Simulation summary

Crystal; Symmetry; System; Theory; Remark; Result
Rb2CaYbSb2; P-4m2, tetragonal; -; r2SCAN+rVV10; -; "number of 4p electrons per rubidium atom in filled states 6.0; centre of gravity of the occupied Rb 4p states with respect to the top of the valence band -13.22 eV; number of 5d electrons per ytterbium atom in filled states 1.6; number of 4f electrons per ytterbium atom in filled states 13.9; centre of gravity of the occupied Yb 4f states with respect to the top of the valence band -0.03 eV; number of 5s electrons per antimony atom in filled states 1.6"
TiIr2Co3Al2; P-4m2, tetragonal; Al_Co⁰ (8-fold site), 32 atoms/cell; DFT (r2SCAN); -; "electronic DOS in a window of about ±0.4 eV centered on the Fermi energy 0.371 states/eV per atom; spin polarization around the Fermi energy 7.42 %; M_tot per cell 16 Bohr magnetons; largest on-site spin moment 2.116 Bohr magnetons"
Mg2InAlF8; C2/m, monoclinic; -; DFT (r2SCAN); -; "Mg-site Vzz -1.33 ×10²¹ V/m²; EFG asymmetry (Mg) 0.15; abs(CQ) for Mg 6.38 MHz; highest ν_NQR(Mg) 1.91 MHz; In-site Vzz -5.28 ×10²¹ V/m²; EFG asymmetry (In) 0.07"
MgFeNpO6; P-31c, trigonal; -; r2SCAN+U; -; "energy above the hull (EAH) 146 meV per atom; calculated density 6.66 g cm⁻³; ΔEf with SOC -2.462 eV per atom"
RbKLiAs; P21/m; -; DFT (r2SCAN); -; B0 17 GPa
BaSr3F8; Pm-3m, cubic; vanadium substituting for Sr; r2SCAN with HSE06 band edges; -; "number of unpaired electrons per defect of charge +3 0.00; number of unpaired electrons per defect of charge +2 1; number of unpaired electrons per defect of charge +1 2; number of unpaired electrons per defect of charge 0 3; number of unpaired electrons per defect of charge -1 4"
bikitaite (Li2Al2Si4O11(OH)2·H2O); P1, triclinic; -; DFT (r2SCAN); -; "stiffness coefficient c24 -3.1 GPa; stiffness coefficient c25 13.4 GPa; stiffness coefficient c26 -6.5 GPa; stiffness coefficient c34 5.1 GPa; stiffness coefficient c35 8.1 GPa; stiffness coefficient c36 -4.1 GPa"
Al3B5N5P3; Cm, monoclinic; -; HSEsol; -; electron effective mass 0.86 m_e
Ba4AgP; P4/mmm, tetragonal; -; DFT (r2SCAN); -; "unscreened plasma frequency 2.01 eV; √⟨v_F²⟩ 3.49 ×10⁵ m/s; figure of merit ρ0λ 45.0 ×10⁻¹⁶ Ω m²; lowest free-carrier plasma energy 1.62 eV; maximum plasma frequency 2.18 eV; ρλ product along the best axis 39.2 ×10⁻¹⁶ Ω m²"
a-Si–Al–O–N (23.3 at.% Si, 16.9 at.% Al, 35.3 at.% O and 24.5 at.% N); -; -; r2SCAN with HSE06's shift; a learned potential made the glass; "calculated E_Tauc 5.266 eV; n at 633 nm 1.769"
C28H26CuN4O6; P-1, triclinic; -; r2SCAN+rVV10; -; "energy above the hull (EAH) 180 meV per atom; atomisation energy per atom 5.10 eV per atom; calculated density 1.60 g cm⁻³"
Mg2Ni3Ga4; Fmmm, orthorhombic; -; DFT (r2SCAN); -; "abs(CQ) for Ga 30.6 MHz; highest ν_NQR(Ga) 15.9 MHz"
MgHgTe2; R3m, rhombohedral; -; r2SCAN+rVV10; -; largest eigenvalue of κ_lat (r2SCAN, phonon BTE, T = 300 K) 1.75 W/(m K)
Sr3CrF8; Pmmm, orthorhombic; -; r2SCAN+U; -; "calculated density 4.30 g cm⁻³; ΔE vs. competing phases 93 meV per atom"
Ti2Rh6B(111) slab; Fm-3m, cubic; film 9.0 angstroms in thickness; DFT (r2SCAN); -; calculated bandgap energy 0.00 eV
a-Si–O–N (35.6 at.% Si, 50.9 at.% O and 13.5 at.% N); -; -; r2SCAN+rVV10; a learned potential made the glass; "mean Born effective charge of nitrogen -1.97 e; mean Born effective charge of oxygen -1.68 e; mean Born effective charge of silicon 3.16 e"